Calculated properties

* AgZn₃Ga₃ intermetallic (P6₃/m): DFT (r2SCAN) silver 4d density of states at the Fermi energy per eV per silver atom 0.059, zinc 3d density of states at the Fermi energy per eV per zinc atom 0.007, gallium 4s density of states at the Fermi energy per eV per gallium atom 0.14, gallium 4p density of states at the Fermi energy per eV per gallium atom 0.31
* NiCuSi (P21/m): DFT (r2SCAN) bare conduction-electron plasma energy E_p 6.02 eV, minimum unscreened ħω_p over polarizations 5.28 eV, lowest volume plasmon energy E_p 18.71 eV, quasi-static Q_LSPR (−ε_1/ε_2) at 633 nm 0.59, solar absorptance of an opaque sample 34 %, daylight transmission at 10 nm thickness 30 %
* F-43m GaAs(100) on I-4 Cu2ZnSnS4(100): r2SCAN+rVV10 smallest cross-interface atomic separation 2.32 Å
* CaCuAs (P63/mmc): DFT-PBEsol heat of formation -0.83 eV per atom
* AlGaSe2 (Cm), on the lattice of AlGaTe2: PET-OMat-S+D3(BJ) (machine-learned potential) frequency of the lowest Γ-point optical mode (negative values denote imaginary frequencies) 48.78 cm-1
* AsO₂ (Pnma), holes in the valence band: r2SCAN + spin-orbit coupling maximum power factor per unit relaxation time (PF/τ) at 300 K 16 ×10¹⁰ W/(m K² s), maximum power factor per unit relaxation time (PF/τ) at 600 K 21 ×10¹⁰ W/(m K² s), maximum power factor per unit relaxation time (PF/τ) at 900 K 21 ×10¹⁰ W/(m K² s)
* SrO (100) [Fm3̄m] covered by NaO (101̄0) [P6̄2m]: r2SCAN+rVV10 separation work 0.991 J/m^2, smallest cross-interface atomic separation 2.27 Å, interface dipole -0.634 eV
* BaSb2O6 (P-31m), O vacancy: r2SCAN with HSE06 band edges 300 K emission peak width (FWHM) for capture of a VBM hole by the +1 charge state 0.73 eV
* Mo₃WSe₆Te₂ (Cm), P(Se) (site 1 of 3), sublattice concentration 1/12: rVV10 ΔE_sub 1.02 eV
* Ti₃TaGa₂N₂ (titanium tantalum gallium nitride) (P3m1): DFT (r2SCAN) L* value 78, CIELAB a* -4, b* value 0.00, C*_ab 4
* La₂O (lanthanum oxide) (P4/mmm), N(O), sublattice concentration 1/8: hybrid DFT (HSE06) DOS near E_F (about ±0.4 eV) 0.717 states/eV per atom
* Ba₂Si₅N₈ (Pmn2₁), electrons in the conduction band: HSE06 + spin-orbit coupling maximum power factor per unit relaxation time (PF/τ) at 900 K 37 ×10¹⁰ W/(m K² s)